Calculated properties

YZrZn3 (Cmcm) was studied in r2SCAN meta-GGA, where its bandwidth of hyperbolic dispersion equals 0.00 eV and its avg. Im ε_inter for λ from 800 to 2500 nm equals 34. Within r2SCAN meta-GGA, Ir2MgNb2 (P4/mbm) is found to have a plasma energy ħω_p of 3.51 eV, an RMS Fermi velocity of 3.58 ×10⁵ m/s, a bulk resistivity × electron mean free path of 15.8 ×10⁻¹⁶ Ω m², an ωp,min of 3.28 eV, an ωp,max of 3.93 eV and an electrical resistivity times electron mean free path (ρ·λ) for transport along the best axis of 11.9 ×10⁻¹⁶ Ω m².